Computed values

LaSc₃InN₅ (space group No. 147) by r²SCAN => unit-cell volume (80 atoms) 1094 Å³
Pd₄Ag₃ (space group No. 71) by GGA-PBEsol => unit-cell volume (Z = 2) 215.2 Å³, volume per atom 15.37 Å³
LaGd₁₅Bi₁₆O₄₈ (space group No. 146) by r²SCAN => unit-cell volume (hexagonal axes) 3830 Å³, number of atoms in the cell 240
U2AsP (space group R-3m) by r2SCAN+rVV10 => unit-cell volume (hexagonal axes) 285.4 Å³, number of formula units Z 3